DFT results

* SbTe2Se6 (space group P-1): Meep, on r²SCAN+rVV10 with the gap of HSE06 wire-grid extinction ratio at 193 nm 18.0 dB, wire-grid transmittance at 193 nm 26 %
* Hf4N5 (space group C2/m): r2SCAN meta-GGA bulk modulus 218 GPa
* SnSi2 (space group P2/m), neutral tin self-interstitial, supercell of 24 atoms, under silicon-rich conditions: DFT (PBEsol) (remark: doubtful) defect formation energy 1.38 eV
* LaZr2CrN4 (space group P2_1/m), neutral lanthanum antisite on the zirconium site, cell size N_atoms = 32: DFT (PBEsol) (remark: doubtful: differences from other cells or methods may come from unequal k-meshes, smearings or other settings) largest spin moment on one atom 0.161 μB
* β-V2O5 (space group P2_1/m), (001) biaxial strain, ε = +1.2%: rVV10 lowest optical phonon at the zone centre (negative if imaginary) 85.83 cm⁻¹
* Sr2Pt4GaSn3 (space group P-4m2): r2SCAN meta-GGA width of hyperbolic range 0.00 eV, mean interband ε2 from 800 to 2500 nm 37
* Ba2MgAg3 (space group Fmmm): r2SCAN meta-GGA states at the Fermi level 0.69 per eV per atom
* Cu6SnWSe8 (space group F-43m), Gd on Cu's site: DD-RSH-CAM (remark: further charges may be stable; 4f levels left out) transition level above valence band (+2/+1) 0.43 eV, transition level below conduction band (+2/+1) 1.03 eV, transition level above valence band (+1/0) 0.98 eV, transition level below conduction band (+1/0) 0.47 eV
* Ba13Au2 (space group P-1): r2SCAN meta-GGA net moment 0.01 μB per atom
* BaAgBiS3 (space group P2_1/m): r²SCAN+rVV10 highest phonon frequency 270 cm-1, highest longitudinal phonon frequency at gamma 270 cm-1, mean phonon frequency 137 cm-1, Debye temperature of the mean phonon frequency 264 K, widest phonon gap 0 cm-1, zero point energy 25.5 meV/atom
* Ba2As (space group Pnma), silicon atom occupying an arsenic lattice site, substitution level 1/8: r²SCAN+SOC density of states within about 0.4 eV of the Fermi level 0.691 states/eV per atom
* Y3CuO6 (space group P-1), oxygen monovacancy, on the 2i (0.48, 0.74, 0.98) site: r²SCAN with HSE06 band edges (remark: further charges may be stable) unpaired electrons (charge +2) 0.00, unpaired electrons (charge +1) 1
* Zn2CdHgS4 (space group P-42m): PET-OMat-S (machine-learned potential) energy of formation -0.58 eV per atom
* CdAl4Sb4S (space group R3m), silicon atom occupying an aluminum lattice site, 3a site (0, 0, 0.6), most favorable growth conditions for the defect: r²SCAN+rVV10 with HSE06 band edges formation energy with Fermi level at valence band top (charge +1) 0.07 eV, formation energy with Fermi level at valence band top (charge 0) 1.39 eV, formation energy with Fermi level at valence band top (charge -1) 3.22 eV
* CaPbMgO4 (space group Imma): r2SCAN meta-GGA distance to the next valence band 0.22 eV
* NbCoGe (space group Pnma): r2SCAN meta-GGA shear modulus 107 GPa, Young's modulus 270 GPa, Poisson ratio 0.26, density 8.89 g/cm³, hydrostatic bulk modulus 189 GPa, universal anisotropy index 0.22
* AgAlSnS4 (space group I-4): r2SCAN meta-GGA energy above hull 28 meV/atom, cohesive energy 3.78 eV/atom, density 3.75 g/cm³, formation energy with spin-orbit coupling -0.702 eV/atom
* Cmcm Nb2B3(010) on Fm-3m BaF2(110): r²SCAN+rVV10 (remark: this method failed a lab check: work of separation) work of separation 0.762 J/m²
* Ni5O8 (space group R-3m), absolute temperature 300 K: r²SCAN+U lattice thermal conductivity within one 100 nm grain (a) 21 W/(m K), lattice thermal conductivity within one 100 nm grain (b) 21 W/(m K), lattice thermal conductivity within one 100 nm grain (c) 5.5 W/(m K)
* PbMnO3 (space group C2/c): HSE06 hybrid DFT sizes of the largest moments within atomic spheres (Mn) 2.60 μB
* Ag6Si2O7 (space group P2/c): r2SCAN meta-GGA elastic constant (C46) 1.1 GPa
* Nb2Mo2O11 (space group P-1): r2SCAN meta-GGA bulk modulus 131 GPa
* MnCu4In (space group F-43m), +1% strain applied along the [110] axis: r2SCAN meta-GGA lowest optical phonon at the zone centre (negative if imaginary) 86.22 cm⁻¹
* RbCdSbBr3Cl3 (space group P1): DD-RSH-CAM computed band gap 5.21 eV